Al1 La1 Li2 O4 (I-42m), (110) plane strained biaxially by +0.8%
functional: r²SCAN+D3(BJ)
remark: without LO-TO splitting
top optical phonon: 702 cm⁻¹

W2Nb (Cmcm), -2.4% biaxial strain in the (100) plane
functional: r2SCAN
remark: without LO-TO splitting
top optical phonon: 278 cm⁻¹

Nb3Ni (Pm-3n)
functional: PET-OMat-S (machine-learned potential)
remark: without LO-TO splitting
top optical phonon: 294 cm⁻¹

ordered PtTe0.25S0.75 (Pm)
functional: r²SCAN+rVV10
remark: without LO-TO splitting
top optical phonon: 339 cm⁻¹

B1 P1 Ti2 (P63/mmc)
functional: PET-OMAD-S (machine-learned potential)
remark: without LO-TO splitting
top optical phonon: 586 cm⁻¹

Al2 Mn1 S2 Se2 (P1)
functional: PBEsol
remark: without LO-TO splitting
top optical phonon: 419 cm⁻¹

Co1 Ru5 W2 (Amm2)
functional: PET-OMat-S (machine-learned potential)
remark: without LO-TO splitting
top optical phonon: 253 cm⁻¹

Ge1 Sb1 Sc1 Te4 (R3m), (0001) plane strained biaxially by -1.5%
functional: r²SCAN+rVV10
remark: without LO-TO splitting
top optical phonon: 254 cm⁻¹

Br1 C1 Cl1 P2 Sr2 (Cm)
functional: HSE06
remark: without LO-TO splitting
top optical phonon: 1304 cm⁻¹

Ge1 Mg2 Te4 (I-42m)
functional: SevenNet-l3i5+D3(BJ) (machine-learned potential)
remark: doubtful: it relaxed to a cell whose proportions differ from the given one's by over 8%; without LO-TO splitting
top optical phonon: 246 cm⁻¹

As2 Au1 In3 Te2 (P-4m2)
functional: r2SCAN
remark: without LO-TO splitting
top optical phonon: 207 cm⁻¹

As1 O4 Zr1 (Cm)
functional: r2SCAN
remark: without LO-TO splitting
top optical phonon: 926 cm⁻¹

Ga1 La1 Ni1 Si1 (Cmcm)
functional: HSE06
remark: without LO-TO splitting
top optical phonon: 326 cm⁻¹

SrLaAuSe2S (Cmcm)
functional: r²SCAN+rVV10
remark: without LO-TO splitting
top optical phonon: 246 cm⁻¹

melilite-type Sm2Be2GeO7
functional: r2SCAN
remark: without LO-TO splitting
top optical phonon: 967 cm⁻¹

Li4 Nb1 O4 (I4/m)
functional: r2SCAN
remark: has imaginary modes; without LO-TO splitting
top optical phonon: 752 cm⁻¹

AgTlTe (P-6m2)
functional: PBEsol
remark: without LO-TO splitting
top optical phonon: 156 cm⁻¹

ordered CaAs0.5P3.5 (P1)
functional: r2SCAN
remark: without LO-TO splitting
top optical phonon: 476 cm⁻¹

C4H5BrN2O (P-1), at 1 GPa
functional: PET-MAD-S 1.6+D3(BJ) (machine-learned potential)
remark: without LO-TO splitting
top optical phonon: 3615 cm⁻¹

Hg2 Po1 Te1 (P4/mmm), uniaxial strain ∥ [110]: +3%
functional: PBEsol
remark: without LO-TO splitting
top optical phonon: 116 cm⁻¹

Ca1 O1 Se2 V1 (C2/m)
functional: r2SCAN
remark: without LO-TO splitting
top optical phonon: 676 cm⁻¹

Ga1 N4 Sc1 Y2 (C2/m)
functional: PBEsol
remark: without LO-TO splitting
top optical phonon: 597 cm⁻¹

Ba3Fe2TiO9 (P63mc)
functional: r²SCAN+U
remark: without LO-TO splitting
top optical phonon: 767 cm⁻¹

Ti3Sn (Pm-3m)
functional: PET-OMat-S (machine-learned potential)
remark: without LO-TO splitting
top optical phonon: 231 cm⁻¹

Al1 Hf4 Pd1 (I422)
functional: PET-OMat-S (machine-learned potential)
remark: without LO-TO splitting
top optical phonon: 338 cm⁻¹

ordered Sn0.5Ge0.5As (I-42d)
functional: PET-MAD-S 1.6 (machine-learned potential)
remark: doubtful: it relaxed to a cell whose proportions differ from the given one's by over 8%; without LO-TO splitting
top optical phonon: 252 cm⁻¹

Cd1 Se3 Te1 Zn3 (R3m)
functional: vdW-DF2
remark: without LO-TO splitting
top optical phonon: 177 cm⁻¹

N1 V2 W1 (C2/m)
functional: PBEsol
remark: without LO-TO splitting
top optical phonon: 735 cm⁻¹

Ba1 Si1 Zn1 (P-6m2)
functional: PET-OMat-S (machine-learned potential)
remark: without LO-TO splitting
top optical phonon: 250 cm⁻¹

Co1 N1 Zn3 (P4/mmm), uniaxial strain ∥ [001]: +2%
functional: r2SCAN
remark: without LO-TO splitting
top optical phonon: 654 cm⁻¹

Fe7 N2 Ni1 (I4/mmm)
functional: r2SCAN
remark: without LO-TO splitting
top optical phonon: 743 cm⁻¹

Ge1 W1 (P4/nmm)
functional: PBEsol
remark: without LO-TO splitting
top optical phonon: 230 cm⁻¹